formula & space group & case & functional & remark & result & experiment \\
\hline
As$_2$BiLa$_4$ & Cmcm & - & r²SCAN+rVV10 & - & ρλ along the worst axis 114 ×10⁻¹⁶ Ω m²; degree of spin polarization of the current -4 % & - \\
AgCsPo & P4/nmm & - & HSE06 & - & computed E$_{gap}$ 1.0 eV & - \\
BeN$_4$ReSr$_2$ & P2$_1$/m & - & r2SCAN & - & average volume per atom 15 Å^3/atom & - \\
CuAl2-type NiTa$_2$ & - & - & PBEsol + spin-orbit coupling & - & a-axis resistivity at room temperature 64 μΩ cm; c-axis resistivity at room temperature 39 μΩ cm & - \\
Ni$_9$Pd$_2$Pt & P4/mmm & - & r2SCAN & - & net spin moment 0.7 μB per atom & - \\
La8PdAg2 & C2/m & - & r2SCAN & - & width of the hyperbolic region 0.00 eV; mean ε2 over 800–2500 nm (interband only, no Drude term) 54 & - \\
NdNi2Sn2 & P4/nmm & (100) surface, ending in NdNi2Sn2 over NdNi2Sn2 & r2SCAN & - & workfunction 4.2 eV & - \\
Br$_6$InRbZn & P312 & - & HSE06 & - & average volume per atom 36 Å^3/atom & - \\
Mn$_2$Y$_2$B$_2$C & C2/m & - & r2SCAN & - & μ_0M_s 0.41 T; electron spin polarisation at ε$_F$ -1 % & - \\
film of TiRu (110) [Pm-3m] on SrBi$_2$O$_4$ (100) [C2/m] & - & - & r²SCAN+rVV10 & this method failed a lab check: work of separation & work of separation W$_{sep}$ 1.66 J/m^2 & - \\
AuBr$_2$Cl$_2$Rb & C2/c & - & r²SCAN+rVV10 & - & E$_{hull}$ 0.0 meV atom⁻¹; atomisation energy per atom 2.74 eV per atom; theoretical density 4.77 g/cm3; ΔH$_f$ (incl. SOC) -1.037 eV per atom & AuBr2Cl2Rb (phase not stated): density = 4.51 g/cm³ (pycnometry) \\
Ca$_{10}$Pt$_7$Si$_3$ & P6$_3$/mcm & - & r2SCAN & - & mean Bader charge on calcium atoms 1.36 e; mean Bader charge on platinum atoms -2.02 e; mean Bader charge on silicon atoms 0.21 e & - \\
PbO/TiNBr bilayer & - & - & r²SCAN+rVV10 with HSE06 band edges & unreliable, as it has next to no gap & conduction band offset of PbO with respect to TiNBr 2.64 eV & - \\
F$_6$HgNaRb$_2$ & I4/mmm & - & HSE06 & - & computed E$_{gap}$ 1.3 eV & - \\
defect chalcopyrite In$_2$Te$_4$Zn & - & - & HSE06 & - & enthalpy of formation -0.5 eV per atom & - \\
BiCrIn$_2$S$_6$ & P2$_1$/m & - & r²SCAN+rVV10 & - & DOS(E$_F$) 0.092 per eV per atom & - \\
Sr2PtZn3Ga4 & P-4m2 & - & r²SCAN+SOC & - & enthalpy of formation -0.5 eV per atom & - \\
alpha-NaFeO2-type BiKS$_2$ & - & substitutional nickel impurity at the bismuth site & r²SCAN+rVV10 with HSE06 band edges & further charges may be stable & ZPL position for electron capture by a center of charge +2 1.41 eV; reorganization energy for electron capture by the q = +2 defect 1.03 eV; mean energy of the phonons coupled to electron capture by a center of charge +2 11 meV; lower-bound Huang-Rhys factor for capture of an electron by the defect with charge +2 89.9; classical barrier for nonradiative electron capture in the +2 charge state 0.03 eV & - \\
Ta$_3$W & Fm-3m & at the lattice parameters of V$_3$W & SOGGA & without LO-TO splitting & highest-frequency Γ mode without LO–TO splitting 267 1/cm & - \\
NSc$_2$Sn & Immm & - & HSE06 & - & enthalpy of formation -0.7 eV per atom & - \\
YZn3 & Pnma & (001) surface & r2SCAN & - & workfunction 3.2 eV & - \\
AlCaGa$_2$ & Pnma & - & r2SCAN & - & ρλ along the worst axis 75.8 ×10⁻¹⁶ Ω m² & - \\
(01-15) N$_2$Ta$_2$Zr surface & R-3m & - & PBEsol & - & workfunction 3.3 eV & - \\
KHoSiS4 & P21 & - & r2SCAN & 4f levels left out & computed E$_{gap}$ 3.3 eV & - \\